Computed values

1. cesium sodium thallium iodide (CsNaTl₂I₄) (space group #10): r2SCAN+rVV10 energy above the convex hull 69 meV/atom, E_coh 2.67 eV per atom, volumetric mass density 5.08 g cm⁻³, E_form (SOC) -1.062 eV per atom
2. Cs₂PaI₂Br₄ (space group #12): r2SCAN+rVV10 energy above the convex hull 8 meV/atom, E_coh 3.72 eV per atom, volumetric mass density 4.92 g cm⁻³, E_form (SOC) -1.798 eV per atom